| Formula | Symmetry | Method | Result |
|---|---|---|---|
| HfTiSi2 | Cmmm | DFT (PBE) | unit cell volume (8 atoms) 129.1 Å³; volume per atom 16.14 Å³ |
| Li3AlF6 | R-3m | r²SCAN+rVV10 | unit cell volume (hexagonal axes, 60 atoms) 715.8 Å³ |
| SrPd2Pt6Te | P6/mmm | r2SCAN meta-GGA | unit cell volume 181.0 Å³; number of atoms in the cell 10 |
| YScSb | P4/nmm | PET-MAD-S 1.6 (machine-learned potential) | cell volume V 154.0 Å³; number of formula units Z 2 |
| FeCo2Pd | P4mm | DFT (PBE) | cell volume V (Z = 1) 49.45 Å³; volume per atom 12.36 Å³ |
| Co3RhAl4 | Im-3m | PET-OMAD-S (machine-learned potential) | unit cell volume (16 atoms) 188.5 Å³; volume per atom 11.78 Å³ |
| TiNiAl4 | I212121 | DFT (PBEsol) | unit cell volume 701.9 Å³; number of atoms in the cell 48 |
| TiSe | P-6m2 | r²SCAN+rVV10 | unit-cell volume 33.86 Å³; number of formula units Z 1 |
| HfCuSn | P63mc | DFT (PBE) | unit cell volume (Z = 2) 112.4 Å³ |
| AgAsSe | Pnma | r2SCAN meta-GGA | volume of the unit cell (12 atoms) 307.1 Å³ |
| MgTaCoAu | P4mm | r2SCAN meta-GGA | volume of the unit cell (Z = 1) 62.65 Å³ |
| LuOI (lutetium oxyiodide) | P4/nmm | rVV10 | volume of the conventional unit cell (6 atoms) 139.2 Å³; volume per atom 23.21 Å³ |